First-principles data

formula  symmetry  method  result
CuIn3Ga3Ge2  #189  r2SCAN meta-GGA  energy above hull 139 meV/atom; cohesive energy 2.94 eV/atom; states at Fermi level 0.37 per eV per atom; unenhanced Sommerfeld coefficient 7.92 mJ/(mol K²); density 7.07 g/cm³
CuTa2Se6  #12  r2SCAN+rVV10  energy above hull 62 meV/atom; cohesive energy 4.78 eV/atom; states at Fermi level 0.45 per eV per atom; unenhanced Sommerfeld coefficient 9.63 mJ/(mol K²); density 7.46 g/cm³; formation energy with spin-orbit coupling -0.667 eV/atom